Computed values

According to r²SCAN+U, O6Ra2ScW (space group #166) has a net spin moment of 0.00 μ_B/atom.
At the r²SCAN level, Au2Gd3In3Rh (space group #189) shows a net spin moment of 0.00 μ_B/atom.
At the r²SCAN level, Ge2ScY2 (space group #71) shows a net spin moment of 0.00 μ_B/atom.
According to r²SCAN+U, Na2InCrF8 (space group Cmmm) has a net spin moment of 0.25 μ_B/atom.